Calculated properties

Calculations on the neutral dysprosium vacancy in Dy2Pd2Pb in P4/mbm, #127 (dysprosium chemical potential at its upper limit) with DFT (r2SCAN) yield a formation energy E_f of 3.2 eV. Calculations on the neutral tellurium vacancy in CdZn2STe2 in C222, #21 (24-atom supercell, elemental reference states) with MACE-MPA-0+D3(BJ) (machine-learned potential) yield a formation energy E_f of 1.8 eV.